Simulation summary

- Pt5PdGe2Si [Amm2], (010)-oriented surface, thickness t = 17.1 Å: r²SCAN+D3(BJ) workfunction 5.01 eV
- NdMnSi [P4/nmm]: DFT-r2SCAN average Bader charge of Nd 1.23 e, average Bader charge of Mn 0.35 e, average Bader charge of Si -1.58 e
- FePd2 [Fddd]: PBEsol+DMFT at 600 K with a fixed double counting share of the density of states projected onto magnetic ions at the poorer gap edge in dynamical mean-field theory (0 if there is no gap or a wide band sets it) 0.00 %, DMFT lasting moment m averaged over the Fe sites 2.95 μB
- O-Hf-Si-N glass (18.2 at.% Hf, 18.2 at.% Si and 18.2 at.% N, balance O), S dopant on an O site: DFT-HSE06 (remark: this method failed its lab check in oxides; a learned potential made the glass; the carrier often lies away from the defect) standard deviation of the (0/-1) charge transition level above the VBM across sites 0.27 eV, standard deviation of the (+2/0) charge transition level above the VBM across sites 0.42 eV
- Y3ScZn2 [Pmc21]: DFT-r2SCAN single-crystal elastic constant C11 102 GPa, single-crystal elastic constant C12 31.2 GPa, single-crystal elastic constant C13 40.4 GPa, single-crystal elastic constant C22 103 GPa, single-crystal elastic constant C23 41.8 GPa, single-crystal elastic constant C33 86.1 GPa
- MgScZr2 [P4mm], (110)-oriented surface, thickness t = 11.1 Å: DFT-HSE06 (remark: doubtful: it includes the strain energy of another functional's geometry) surface energy 1.39 J/m²
- ZrMoGe [Pnma]: DFT-r2SCAN Eliashberg coupling constant λ 0.33, relative contribution of the three lowest phonon branches to λ 11 %, superconducting transition temperature 0.00 K, anisotropic Tc 0.00 K, Sommerfeld constant γ including the electron-phonon factor (1 + λ) 3.7 mJ/(K² mol of formula units), total DOS at the Fermi level (both spins) 0.39 per eV per atom
- Cd2ZnS3 [Imm2]: DFT-r2SCAN max. phonon frequency 325 1/cm, maximum ωLO(Γ) 325 1/cm, first moment of the normalized phonon density of states 185 1/cm, Debye temp. (from avg. phonon frequency) 355 K, largest gap in the phonon spectrum 64 1/cm, E_ZPE 34.4 meV per atom